Simulation summary

At the OFR2 level, SnPbTi2O6 (P4mm, #99) shows a calculated direct gap E_g,dir of 2.324 eV.
According to r2SCAN meta-GGA, Sr8RhAu2In (P2/m, #10) has a density of states at the Fermi level of 0.68 per eV per atom.
According to r2SCAN meta-GGA, Y3CuSiSe7 (P63, #173) (remark: signs depend on the cell's orientation) has an EO coefficient r13 of 0.95 pm/V, an EO coefficient r33 of -0.85 pm/V, an EO coefficient r51 of 0.14 pm/V and an EO coefficient r41 of -0.05 pm/V.
At the r2SCAN meta-GGA level, FePt2 (Cmcm, #63) shows a L* of 84, a CIELAB a* of 0.00, a colour coordinate b* of 2 and a CIELAB chroma C* of 2.
At the r²SCAN+rVV10 level, K2Ta3Cl9 (C2/m, #12) shows an elastic constant C44 of -0.1 GPa, an elastic constant C55 of 9.4 GPa, an elastic constant C66 of 6.3 GPa, an elastic constant C15 of 2.6 GPa, an elastic constant C25 of -1.6 GPa and an elastic constant C35 of 1.3 GPa.
At the r2SCAN meta-GGA level, Ru2TaSn (I4/mmm, #139) shows a bare intraband plasma frequency ħω_p of 3.38 eV, an unscreened plasma energy (minimum over polarisation directions) of 1.97 eV, a lowest bulk plasmon energy of 21.20 eV, an opaque-surface solar absorptance α_sol of 52 %, a luminous transmittance of a 10 nm thick film of 19 % and a width of the hyperbolic region of 0.00 eV.
According to r²SCAN with HSE06 band edges, an Al dopant on a Mg site (Al(Mg)) in Ca3MgO4 (Cmmm, #65) has a number of unpaired spins in charge state +1 of 0.00, a number of unpaired spins in charge state 0 of 1 and a number of unpaired spins in charge state -1 of 0.00.
At the r2SCAN meta-GGA level, K5H3F2 (C2/m, #12) shows an electron mass parallel to the b-axis of 0.72 m_e, an electron effective mass along a direction 3° from [001] of 0.83 m_e and an effective electron mass at 3° to the a* axis of 3.1 m_e.
At the r2SCAN meta-GGA level, Hf5Fe4Rh (P4/mmm, #123) shows a Hf 5d electron count per atom (filled states) of 3.1, an occupied Hf 5d band centre relative to E_F of -2.52 eV, a Fe 3d electron count per atom (filled states) of 6.9, an occupied Fe 3d band centre relative to E_F of -1.67 eV, a Rh 4d electron count per atom (filled states) of 8.3 and an occupied Rh 4d band centre relative to E_F of -3.49 eV.
At the r²SCAN+U level, FeInF6 (R-3, #148) (evaluated at temperature T = 600 K) shows a median mean free path of heat-carrying phonons of 7.1 nm, a median v_g (heat carriers) of 2.9 km s⁻¹ and a median relaxation time of heat-carrying phonons of 2.4 ps.
At the r2SCAN meta-GGA level, pyrite-type IrO2 shows a density of states at the Fermi level of 0.48 per eV per atom.
According to r2SCAN meta-GGA, Sc3NiB7 (Cmcm, #63) has a L* of 70, a CIELAB a* of -1, a colour coordinate b* of 1 and a CIELAB chroma C* of 2.
At the r²SCAN+rVV10 level, Si0.92Mg0.08O1.92 glass (remark: a learned potential made the glass; the cells have voids) shows a harmonic lattice specific heat C_V at 500 K of 0.976 J/(g K) and a harmonic lattice specific heat C_V at 600 K of 1.04 J/(g K).
According to r²SCAN+rVV10 with HSE06 band edges, F on Te's site in AgCuZnSiTe4 (I-4) (in the growth that favours it most) has an energy of defect formation with the Fermi level at the gap centre of 2.06 eV.
At the r²SCAN+rVV10 level, Fm-3m Ag(100) on Pnma CuSbS2(001) shows a minimum atom–atom distance between film and substrate of 2.60 angstrom and an interface dipole barrier of 0.0270 eV.
At the r2SCAN meta-GGA level, MgNbZn6 (P4/mmm, #123) shows an ε_2 at 3 eV excluding the intraband (Drude) term of 24 and an ε_2 at 5 eV excluding the intraband (Drude) term of 6.3.
At the r²SCAN+U level, LaUO2Cl2 (P4mm, #99) shows a F_vib(50 K) of 39 meV atom⁻¹, a F_vib(100 K) of 36 meV atom⁻¹, a F_vib(200 K) of 19 meV atom⁻¹, a F_vib(298 K) of -7 meV atom⁻¹, a F_vib(600 K) of -130 meV atom⁻¹ and a F_vib(1000 K) of -352 meV atom⁻¹.
At the vdW-DF3-opt2 level, VRh2Ir (Ama2, #40) shows a volume per atom of 13.6 Å^3/atom.
According to r²SCAN+U+rVV10 shifted to the HSE06 gap, BaPb2MnCl8 (P2/m, #10) has a photon energy at which the direct absorption coefficient reaches 1 μm⁻¹ of 4.65 eV, a calculated optical absorption onset relative to E_g of 0.40 eV, a photon energy at which the direct absorption coefficient reaches 10 μm⁻¹ of 5.05 eV, a direct optical absorption coefficient α at λ = 589 nm of 0.00 per μm and an ideal PCE at 0.5 μm absorber thickness (direct transitions only) of 0.0 %.
At the HSE06 with spin–orbit coupling level, the SiGe (50% Ge)–SiSn (6.25% Sn) heterointerface on Si(001) shows an electron barrier from Si0.5Ge0.5 into Si0.9375Sn0.0625 of -0.202 eV, a hole barrier from Si0.5Ge0.5 into Si0.9375Sn0.0625 of 0.267 eV, a calculated band gap E_g of Si0.5Ge0.5 of 0.781 eV and a calculated band gap E_g of Si0.9375Sn0.0625 of 0.846 eV.
According to r2SCAN meta-GGA, Ti3NbMn2 (P4/mmm) has a principal component of the electric field gradient at the niobium site of -2.13 ×10²¹ V/m², a Nb quadrupolar asymmetry parameter η_Q of 0.00, a magnitude of C_Q(Nb) of 16.4 MHz, a frequency of the uppermost Nb NQR line of 2.74 MHz, a principal component of the electric field gradient at the manganese site of 1.25 ×10²¹ V/m² and a Mn quadrupolar asymmetry parameter η_Q of 0.00.
According to r²SCAN+rVV10, Y8P3Te3Se (R-3m) has an Y 4d electron count per atom (filled states) of 2.1, a P 3p electron count per atom (filled states) of 3.9, an occupied P 3p band centre relative to E_F of -3.43 eV, a Te 5s electron count per atom (filled states) of 1.6, an occupied Te 5s band centre relative to E_F of -12.49 eV and a Te 5p electron count per atom (filled states) of 4.6.
At the r2SCAN meta-GGA level, Ba2Ir2Ga5 (P4/mmm, #123) shows a bare intraband plasma frequency ħω_p of 2.71 eV, an unscreened plasma energy (minimum over polarisation directions) of 1.64 eV, a lowest bulk plasmon energy of 0.83 eV, a width Δ(ħω) of the transparency band above the plasmon of 0.00 eV, an opaque-surface solar absorptance α_sol of 61 % and a luminous transmittance of a 10 nm thick film of 34 %.
At the r²SCAN with HSE06 band edges level, a N dopant on an O site (N(O)) in BaZn(CO3)F2 (P63/m, #176) (Δμ at the growth limit of lowest defect ΔH_f) (remark: further charges may be stable) shows a formation energy at the VBM for charge state 0 of 3.05 eV and a formation energy at the VBM for charge state -1 of 5.87 eV.